Calculated properties

Task: estimate the DFT (r2SCAN) result for Mn3Fe2Co2 (R3m, rhombohedral).
Answer: volume of the conventional unit cell (hexagonal axes) 212.7 Å³ and number of atoms in the cell 21

Q: What does DFT (LDA) give for BaLaCu2Ge2 (P-3m1)?
A: The unit cell volume (6 atoms) is 135.2 Å³.

Task: estimate the PET-OMAD-S (machine-learned potential) result for SrSn4SeS4 (Imm2, orthorhombic).
Answer: unit-cell volume 498.1 Å³ and number of formula units Z 2

Q: What does SevenNet-l3i5 (machine-learned potential) give for Tl2DyCuCl6 (Fm-3m)?
A: The conventional cell volume is 1098 Å³, the number of atoms in the cell is 40 and the volume per atom is 27.44 Å³.

Q: What does r2SCAN+U give for Fe3O4 (P21/m, monoclinic)?
A: The unit cell volume is 154.6 Å³ and the number of atoms in the cell is 14.

Q: What does rev-vdW-DF2 give for HfSiCSn (Pmm2)?
A: The volume of the unit cell (Z = 1) is 73.02 Å³ and the volume per atom is 18.25 Å³.

Task: estimate the hybrid DFT (HSE06) result for Ca3SnO (P63/mmc).
Answer: volume of the conventional unit cell 457.2 Å³ and number of atoms in the cell 20

Q: What does DFT (r2SCAN) give for Na3PO4 (Pnma, orthorhombic)?
A: The unit-cell volume (32 atoms) is 438.4 Å³ and the volume per atom is 13.70 Å³.

Task: estimate the PET-OMat-S (machine-learned potential) result for Cd4STe3 (R3m).
Answer: unit cell volume (hexagonal axes) 807.9 Å³, number of formula units Z 3 and volume per atom 33.66 Å³

Q: What does MACE-MPA-0 (machine-learned potential) give for NbTi2Si2C5 (P3m1, trigonal)?
A: The unit-cell volume is 123.2 Å³ and the number of formula units Z is 1.

Task: estimate the DFT-PBEsol result for HgZnSe2 (P63mc, hexagonal).
Answer: unit-cell volume 204.5 Å³ and number of formula units Z 2

Q: What does DFT-PBEsol give for Sn4SSe2Te (C2/m, monoclinic)?
A: The unit cell volume is 425.4 Å³, the number of atoms in the cell is 16 and the volume per atom is 26.59 Å³.